{"compound": "Sn5GeSi2C2", "space_group": "Cm", "method": "HISS", "unit-cell volume (20 atoms) [Å³]": 435.9, "volume per atom [Å³]": 21.80}
{"compound": "NiPdSi2", "space_group": "P2_1", "method": "GGA-PBEsol", "unit-cell volume (8 atoms) [Å³]": 101.0}
{"compound": "Mn2TiS6", "space_group": "C2/m", "method": "r2SCAN+rVV10", "unit-cell volume (18 atoms) [Å³]": 341.7}
{"compound": "Ga2Te5 (digallium pentatelluride)", "space_group": "P-1", "method": "PET-OMAD-S+D3(BJ) (machine-learned potential)", "unit-cell volume (Z = 1) [Å³]": 196.4}
{"compound": "NaCl-type lanthanum antimonide", "method": "MACE-MPA-0 (machine-learned potential)", "unit-cell volume [Å³]": 282.8, "number of formula units Z": 4}
{"compound": "MnCr2ZrO8", "space_group": "Cm", "method": "SevenNet-l3i5 (machine-learned potential)", "unit-cell volume [Å³]": 302.1, "number of formula units Z": 2}
{"compound": "Li6AsP", "space_group": "P-6m2", "method": "r²SCAN", "unit-cell volume [Å³]": 121.4, "number of atoms in the cell": 8, "volume per atom [Å³]": 15.18}
{"compound": "RuCuO4", "space_group": "P2_1/c", "method": "r²SCAN", "unit-cell volume (12 atoms) [Å³]": 121.3}
{"compound": "Co2FeTe4", "space_group": "C2/m", "method": "GGA-PBE", "unit-cell volume [Å³]": 277.7, "number of formula units Z": 2, "volume per atom [Å³]": 19.84}
{"compound": "Ti2HfN4", "space_group": "C2/c", "method": "r²SCAN", "unit-cell volume [Å³]": 320.9, "number of atoms in the cell": 28}
{"compound": "SnPbSeTe", "space_group": "R3m", "method": "GGA-PBEsol", "unit-cell volume (hexagonal axes) [Å³]": 354.3, "number of formula units Z": 3}
{"compound": "AlSb2S4Cl", "space_group": "C2/m", "method": "r2SCAN+rVV10", "unit-cell volume (Z = 4) [Å³]": 727.4, "volume per atom [Å³]": 22.73}
{"compound": "CoCrB", "space_group": "Pnma", "method": "r²SCAN", "unit-cell volume (Z = 4) [Å³]": 110.5, "volume per atom [Å³]": 9.210}
{"compound": "LuAgSe2", "space_group": "P212121", "method": "PET-OMat-S+D3(BJ) (machine-learned potential)", "unit-cell volume (16 atoms) [Å³]": 367.0}
{"compound": "Cu4Zr6ScY", "space_group": "I4mm", "method": "GGA-PBEsol", "unit-cell volume [Å³]": 460.8, "number of atoms in the cell": 24, "volume per atom [Å³]": 19.20}
{"compound": "PbBr2 (lead bromide)", "space_group": "Fm-3m", "method": "optB86b-vdW", "unit-cell volume [Å³]": 394.7, "number of formula units Z": 4, "volume per atom [Å³]": 32.89}
{"compound": "Cu6Pd6Ho", "space_group": "Immm", "method": "r²SCAN", "unit-cell volume [Å³]": 367.9, "number of atoms in the cell": 26}
{"compound": "BaBF5", "space_group": "P2_1/m", "method": "r²SCAN", "unit-cell volume (14 atoms) [Å³]": 190.8}
{"compound": "YCaCuNa2S4", "space_group": "P-42m", "method": "PET-OMAD-S (machine-learned potential)", "unit-cell volume [Å³]": 221.4, "number of formula units Z": 1, "volume per atom [Å³]": 24.60}
{"compound": "GaIn3As4", "space_group": "R3m", "method": "r²SCAN", "unit-cell volume (hexagonal axes) [Å³]": 649.9, "number of formula units Z": 3, "volume per atom [Å³]": 27.08}
{"compound": "CrY2O5", "space_group": "Pnma", "method": "r2SCAN+U", "unit-cell volume (32 atoms) [Å³]": 419.2}
{"compound": "WTa2TeS5", "space_group": "Cm", "method": "rev-vdW-DF2", "unit-cell volume [Å³]": 370.9, "number of formula units Z": 2}
{"compound": "Co2MoHf3Ge3", "space_group": "Amm2", "method": "HSE", "unit-cell volume [Å³]": 280.8, "number of formula units Z": 2}
{"compound": "Ga2Lu", "space_group": "Imma", "method": "r²SCAN", "unit-cell volume [Å³]": 227.0, "number of atoms in the cell": 12}
{"compound": "Al2Mo3O12 (aluminum molybdate)", "space_group": "P2_1/c", "method": "HSEsol", "unit-cell volume [Å³]": 2045, "number of atoms in the cell": 136, "volume per atom [Å³]": 15.04}
{"compound": "Sc7Cl12", "space_group": "R3", "method": "r²SCAN", "unit-cell volume (hexagonal axes) [Å³]": 1309, "number of formula units Z": 3, "volume per atom [Å³]": 22.97}
{"compound": "SnSiO4", "space_group": "Pmmm", "method": "r²SCAN", "unit-cell volume [Å³]": 120.7, "number of formula units Z": 2}
{"compound": "SrAlNbO5", "space_group": "C2/c", "method": "r²SCAN", "unit-cell volume (32 atoms) [Å³]": 425.7}
{"compound": "Sn4Si3Ge", "space_group": "Cm", "method": "PET-MAD-S 1.6 (machine-learned potential)", "unit-cell volume (16 atoms) [Å³]": 443.3}
{"compound": "Pb3Zn3S2Te4", "space_group": "P4mm", "method": "r²SCAN", "unit-cell volume [Å³]": 341.9, "number of formula units Z": 1}
{"compound": "VTaS5", "space_group": "I4mm", "method": "GGA-PBE", "unit-cell volume (Z = 2) [Å³]": 446.3}
{"compound": "2H-molybdenum diselenide", "space_group": "P6_3/mmc", "method": "revPBE+D3", "unit-cell volume (Z = 2) [Å³]": 113.6}